Task: estimate the GGA-PBEsol result for aluminum trihydride in R-3c, no. 167 (at a pressure of 10 GPa).
Answer: bulk modulus 82 GPa
When AlH3 (R-3c) at ambient pressure is measured, the bulk modulus is 47.9 GPa (298 K, DAC XRD compression).

Q: What does HSE06@PBE give for TaNbO5 in Cm, no. 8 (-2.25% (001) biaxial strain, out-of-plane dimension fixed)?
A: The computed minimum vertical band gap is 5.001 eV.

Task: estimate the HSE06, of the electrons alone, at long wavelengths result for Na4WO5 in P-1.
Answer: refractive index anisotropy (Δn) 0.078 and refr. index 1.739

Q: What does LDA give for Re2Pt4Si in P4/mmm, no. 123?
A: The TD-DFT optical penetration depth δp at λ = 30.4 nm is 13.7 nm, the TD-DFT optical penetration depth δp at λ = 58.4 nm is 5.0 nm, the reflectance at a wavelength of 30.4 nm from time-dependent density functional theory is 1.38 % and the reflectance at a wavelength of 58.4 nm from time-dependent density functional theory is 25.1 %.